[HSE06 fit to orders] rhombohedral PrCu3ScTc3O12 (R-3), transition: Curie: mean-field estimate of the Curie point from Jij fitted to HSE06 spin-configuration energies = 342 K, Curie-Weiss temperature from HSE06 energy mapping = -557 K
[HSE06 fit to orders] orthorhombic NiRuTaO6 (Cmmm), transition: Curie: mean-field estimate of the Curie point from Jij fitted to HSE06 spin-configuration energies = 288 K, Curie-Weiss temperature from HSE06 energy mapping = -396 K, width of the magnon spectrum from mapping HSE06 energies of magnetic orders onto a spin model = 126 meV, Dsw (HSE06 energy mapping) = 364 meV Å²